| Crystal | Space group | Case | Method | Result |
|---|---|---|---|---|
| Al4GaN5 | Immm | -3.6% biaxial strain in the (001) plane, other dimensions held | HLE16 | calculated band gap 3.91 eV |
| TlFeCl5 | P-1 | - | HSE06 | max. abs. magnetic moment per Fe atom (within atomic spheres) 3.92 μB; max. abs. magnetic moment per Cl atom (within atomic spheres) 0.16 μB |
| La6CN2F3 | C2/m | - | r2SCAN | R(450 nm) 15 %; R(550 nm) 32 %; R(633 nm) 49 %; R(650 nm) 53 % |
| Li2YNpF8 | I-4 | - | r2SCAN+U | energy above the hull (EAH) 31 meV per atom; calculated density 5.36 g cm⁻³ |